Simulation summary

1. tetragonal Pd₅PtSi (space group P4/mmm, #123), (102) slab: DFT (r2SCAN) electron work function 4.88 eV
2. hexagonal CrNb₄S₈ (space group P6₃/mmc, #194), (101̄1) slab, terminated by a half layer of S, with 2 S and 4 Nb beneath: DFT (r2SCAN) electron work function 5.09 eV